First-principles data

Tl$_{2}$CrBr$_{4}$ (P4/mmm) by DFT (r2SCAN) -> volume of the conventional unit cell 247.9 Å³, number of atoms in the cell 7